First-principles data

crystal & space group & functional & distance to the next valence band [eV] \\
\hline
ekanite (Ca$_2$ThSi$_8$O$_{20}$) & - & r2SCAN & 0.00 \\
BaIn$_2$Te$_4$ & Cccm, No. 66 & r²SCAN+rVV10 & 0.00 \\
LiLaTh2N4 & Cmcm & r2SCAN & 0.02 \\
Rb$_3$Ca$_2$I$_2$Cl$_5$ & I4/mmm, No. 139 & r²SCAN+rVV10 & 0.00 \\
2H β-gallium selenide & - & r²SCAN+rVV10 & 1.07 \\
Ba$_3$PdAl$_{10}$O$_{20}$ & C2/m, No. 12 & r2SCAN & 0.37 \\
C$_9$H$_{10}$ & P2$_1$/c, No. 14 & r²SCAN+rVV10 & 0.00 \\
Rb$_3$DyHo$_2$O$_6$ & C2/m, No. 12 & r2SCAN & 0.00 \\